{"compound": "Ga3InTe2Se2", "space_group": "R3m", "method": "HSE06+D3(BJ)", "elastic stiffness constant C13 [GPa]": 14.24, "elastic stiffness constant C33 [GPa]": 43.82, "elastic stiffness constant C44 [GPa]": 15.53, "νH": 0.232}
{"compound": "AgRhSe2", "space_group": "R-3m", "method": "GGA-PBEsol", "elastic stiffness constant C13 [GPa]": 75.82, "elastic stiffness constant C33 [GPa]": 102.5, "elastic stiffness constant C44 [GPa]": 7.54, "νH": 0.442, "polycrystalline longitudinal sound velocity [km/s]": 3.524, "polycrystalline shear wave velocity [km/s]": 1.134}
{"compound": "MnBa3Sb2O6", "space_group": "P-3m1", "method": "GGA-PBEsol", "elastic stiffness constant C13 [GPa]": 27.57, "elastic stiffness constant C33 [GPa]": 175.2, "elastic stiffness constant C44 [GPa]": 37.20, "largest local magnetic moment (spin contribution) [Bohr magnetons]": 3.824, "νH": 0.246, "polycrystalline longitudinal sound velocity [km/s]": 4.522}
{"compound": "AlV2C", "space_group": "R3m", "method": "GGA-PBEsol", "elastic stiffness constant C13 [GPa]": 106.1, "elastic stiffness constant C33 [GPa]": 338.8, "elastic stiffness constant C44 [GPa]": 152.4, "isotropically averaged Drude plasma energy [eV]": 4.054, "free-carrier plasma energy in the ab plane [eV]": 4.719, "Drude plasma frequency for light polarized along c [eV]": 2.182}
{"compound": "MgGe2", "space_group": "R-3m", "method": "DFT-LDA", "elastic stiffness constant C13 [GPa]": 37.40, "elastic stiffness constant C33 [GPa]": 88.67, "elastic stiffness constant C44 [GPa]": 22.81, "νH": 0.288, "polycrystalline longitudinal sound velocity [km/s]": 4.506, "polycrystalline shear wave velocity [km/s]": 2.460}
{"compound": "Cs2SCl4Br2", "space_group": "I4/mmm", "method": "r2SCAN meta-GGA", "elastic stiffness constant C13 [GPa]": 9.18, "elastic stiffness constant C33 [GPa]": 17.02, "elastic stiffness constant C44 [GPa]": 8.49, "νH": 0.264, "polycrystalline longitudinal sound velocity [km/s]": 2.515, "polycrystalline shear wave velocity [km/s]": 1.425}